1. MoPt [Pmma], +2.25% biaxial strain in the (010) plane, other dimensions held: PBEsol calculated energy gap 0.00 eV